Simulation summary

According to DFT (PBEsol), CaPbGe2O6 in Fm-3m, cubic has a formation energy of -1.86 eV/atom.